Formula, Space group, Functional, Unit cell volume (Z = 4) [Å³]
SnAg2Au, "Amm2, #38", PW91, 317.0